First-principles data

[DFT-PBE] hexagonal WN (P-6m2): unit cell volume = 20.75 Å³, number of formula units Z = 1
[r²SCAN+rVV10] triclinic C3H12B5NO10 (P-1): unit cell volume = 530.7 Å³, number of atoms in the cell = 62, volume per atom = 8.560 Å³
[r²SCAN+rVV10] monoclinic Ni2ZrS4 (P2/m): unit cell volume (77 atoms) = 1327 Å³
[DFT-HSE06] Y2ScNiCu2Al3 (Amm2): unit cell volume = 327.6 Å³, number of formula units Z = 2